compound  symmetry  theory  result
W4S5Se3  Pm  optB88-vdW  conventional cell volume 235.5 Å³; number of formula units Z 1
Cd3HgS2Se2  No. 156  DFT-PBE  volume of the unit cell 223.9 Å³; number of formula units Z 1
high-temperature cubic Ni3Sn  -  DFT (r2SCAN)  cell volume 201.6 Å³; number of formula units Z 4; volume per atom 12.60 Å³
B4Co2Mo  No. 71  DFT (r2SCAN)  unit cell volume (14 atoms) 113.7 Å³; volume per atom 8.118 Å³
Bi2LiNaTe4  No. 10  DFT-PBEsol  unit cell volume 242.8 Å³; number of formula units Z 1
Cu10PtRh  No. 12  DFT (r2SCAN)  unit cell volume (24 atoms) 288.7 Å³
rock-salt BaS  Fm-3m  PBE+D3(BJ)  cell volume V (Z = 4) 258.6 Å³
SiSn  No. 91  DFT-PBEsol  unit cell volume 213.0 Å³; number of formula units Z 4; volume per atom 26.63 Å³